Within RPBE, wolframite InTaO4 (P2/c) is found to have a ΔHf of -2.17 eV/atom.
Within r²SCAN, Ag2CdS3SiTe (Cm) is found to have an electric field gradient (EFG) Vzz at silver nuclei of 4.91 ×10²¹ V/m², a (Vxx − Vyy)/Vzz at the Ag site of 0.89, an electric field gradient (EFG) Vzz at cadmium nuclei of 8.27 ×10²¹ V/m², a (Vxx − Vyy)/Vzz at the Cd site of 0.37, an electric field gradient (EFG) Vzz at silicon nuclei of 0.66 ×10²¹ V/m² and a (Vxx − Vyy)/Vzz at the Si site of 0.14.
Within r²SCAN, the (0001) face of ReB2-type tungsten diboride (P63/mmc) (B termination above B) is found to have a work function of 5.06 eV.
The (130) face of BMo3 (Cmcm) was studied in r²SCAN, where its work function equals 4.63 eV.
Within HSE, InLa2OZr (P4/mmm) (remark: doubtful: it includes the strain energy of another functional's geometry) is found to have a ΔHf of -1.32 eV/atom.
Within r²SCAN, O8Pb5Sn (P-1) is found to have an average electronic part of the relative permittivity of 5.312 and a long-wavelength index of refraction (isotropic average) of 2.305.
Within r²SCAN+rVV10 shifted to the HSE06 gap, Ba2TmInSe5 (Cmc21) is found to have an index of refraction along a at a wavelength of 589 nm of 2.73, a refractive index nb at 589 nm of 2.67 and a refractive index along the c axis at 589 nm of 2.71.
Within GGA-PBEsol, LiNi4Sb2 (R-3m) is found to have a D_calc of 7.501 g/cc, an average nearest-neighbor distance of 2.498 Å, a lattice constant a of 4.058 Å, a lattice parameter c of 22.59 Å and an average Li-site bond length (14 nearest neighbors) of 3.215 Å.